DFT results

Hf4ZnGa3 (space group Pmm2) by r²SCAN => E above hull 26 meV atom⁻¹, atomization energy per atom 4.93 eV/atom, density of states at the Fermi level 0.53 per eV per atom, γ_band 10.00 mJ/(mol K²), crystallographic density Dx 11.13 g/cm3, ΔHf (incl. SOC) -0.496 eV/atom
CaY4Sb5 (space group Immm) by r2SCAN+rVV10 => E above hull 34 meV atom⁻¹, atomization energy per atom 4.66 eV/atom, density of states at the Fermi level 0.26 per eV per atom, γ_band 6.0 mJ/(mol K²), crystallographic density Dx 5.56 g/cm3, ΔHf (incl. SOC) -1.313 eV/atom
Zr2Mn4Al3C3 (space group C2/c) by r²SCAN => E above hull 59 meV atom⁻¹, atomization energy per atom 5.28 eV/atom, density of states at the Fermi level 0.35 per eV per atom, γ_band 10.0 mJ/(mol K²), crystallographic density Dx 5.66 g/cm3
rhombohedral Sc7CCl12 (space group R3) by r²SCAN => E above hull 0.0 meV atom⁻¹, atomization energy per atom 4.73 eV/atom, density of states at the Fermi level 0.28 per eV per atom, γ_band 13.2 mJ/(mol K²), crystallographic density Dx 2.90 g/cm3
tetragonal Sr2MgRh3As4 (space group P-4m2) by r²SCAN => E above hull 112 meV atom⁻¹, atomization energy per atom 4.16 eV/atom, density of states at the Fermi level 0.47 per eV per atom, γ_band 11.1 mJ/(mol K²), crystallographic density Dx 6.83 g/cm3
cubic ThB6 (space group Pm-3m) by r²SCAN => E above hull 0.0 meV atom⁻¹, atomization energy per atom 6.68 eV/atom, density of states at the Fermi level 0.20 per eV per atom, γ_band 3.29 mJ/(mol K²), crystallographic density Dx 7.11 g/cm3, ΔHf (incl. SOC) -0.519 eV/atom; vs expt.: cohesive energy = 6.26 eV per atom (cubic, atomization energy from thermochemical data at 298 K), Sommerfeld coefficient = 4.802 mJ/(mol K²), density = 7.12 g/cm³ (CaB6 type, X-ray density), formation enthalpy = -66 kcal/mol (cubic, D2_1 type, 298 K)
tetragonal Sc3Ru2Ag (space group P4/mmm) by r²SCAN => E above hull 0.0 meV atom⁻¹, atomization energy per atom 5.15 eV/atom, density of states at the Fermi level 0.46 per eV per atom, γ_band 6.60 mJ/(mol K²), crystallographic density Dx 7.04 g/cm3
orthorhombic MgNiSi3 (space group Cmmm) by r²SCAN => E above hull 71 meV atom⁻¹, atomization energy per atom 4.28 eV/atom, density of states at the Fermi level 0.22 per eV per atom, γ_band 2.65 mJ/(mol K²), crystallographic density Dx 3.63 g/cm3